Calculated properties

Calculations on PrNi2In (space group #51) with r2SCAN yield a unit cell volume of 151.3 Å³ and a number of atoms in the cell of 8.

Calculations on Ba2TiSnO6 (space group #123) with PBE yield a conventional cell volume (Z = 1) of 138.9 Å³ and a volume per atom of 13.89 Å³.

Calculations on MgBeC (space group #194) with r2SCAN yield a cell volume V of 57.00 Å³ and a number of formula units Z of 2.

With PBEsol, we obtain for InLaAg2 (space group Fm-3m) a conventional cell volume (16 atoms) of 359.2 Å³.

Calculations on Hf2Sn2SeS (space group #99) with r2SCANh yield a unit-cell volume of 124.6 Å³, a number of atoms in the cell of 6 and a volume per atom of 20.76 Å³.

With r2SCAN, we obtain for MoCoPt2 (space group #123) (remark: doubtful) a unit cell volume of 57.32 Å³ and a number of atoms in the cell of 4.

With r2SCAN, we obtain for BaCo2Ga6Al3 (space group #191) a conventional cell volume (Z = 1) of 207.6 Å³.

With PBEsol, we obtain for Ca4PBiBr2 (space group #10) a conventional cell volume (8 atoms) of 231.7 Å³.

Calculations on Li2Zn3Al (space group R-3m) with PET-MAD-S 1.6 (machine-learned potential) yield a unit cell volume (hexagonal axes, Z = 3) of 283.8 Å³.

With r2SCAN, we obtain for double perovskite strontium aluminum niobate a conventional cell volume of 472.4 Å³, a number of formula units Z of 4 and a volume per atom of 11.81 Å³.

With PBEsol, we obtain for BaFeCuGa5 (space group #12) a cell volume (32 atoms) of 580.6 Å³.

Calculations on NiCo2Sn2 (space group P-6m2) with HSE06 (remark: not the ground state; doubtful) yield a volume of the conventional unit cell of 82.71 Å³ and a number of formula units Z of 1.